Simulation summary

According to r2SCAN+rVV10, CuSiO3 (space group Pmma) has a ρ of 4.14 g cm⁻³, an energy relative to competing phases of 52 meV per atom and a cohesive energy Ec of 5.60 eV per atom.